Calculated properties

crystal & space group & functional & result \\
\hline
TaWS4 & P-6m2 & rVV10 & unit cell volume (Z = 1) 115.9 Å³; volume per atom 19.31 Å³ \\
GaPO4 & I-4, #82 & PET-OMAD-S (machine-learned potential) & cell volume V (12 atoms) 181.2 Å³; volume per atom 15.10 Å³ \\
FePd4Ni4 & C2/m, #12 & PBEsol & unit cell volume 225.2 Å³; number of atoms in the cell 18 \\
α-AlF3 & R-3c, #167 & PBEsol & unit cell volume (hexagonal axes, Z = 6) 268.5 Å³ \\
HgGaSbS & R3m, #160 & r2SCAN50 & volume of the conventional unit cell (hexagonal axes) 317.9 Å³; number of atoms in the cell 12; volume per atom 26.49 Å³ \\
K2Li3LuO4 & P-1, #2 & r²SCAN & unit cell volume 274.8 Å³; number of atoms in the cell 20; volume per atom 13.74 Å³ \\
Ag2CdSiSeTe3 & Cm & r²SCAN & conventional cell volume (16 atoms) 480.0 Å³; volume per atom 30.00 Å³ \\
Be26Si3P16 & C222, #21 & r²SCAN & unit cell volume 1203 Å³; number of formula units Z 2 \\
In3GaAsSb3 & Cm, #8 & PBEsol & cell volume V (16 atoms) 502.1 Å³ \\
hexagonal OsB & - & r²SCAN & conventional cell volume 20.62 Å³; number of formula units Z 1 \\
rock-salt ScN & - & PBE & unit cell volume (Z = 4) 91.50 Å³; volume per atom 11.44 Å³ \\
MgGe2W3O12 & R-3c, #167 & r²SCAN & unit-cell volume (hexagonal axes) 1674 Å³; number of formula units Z 6 \\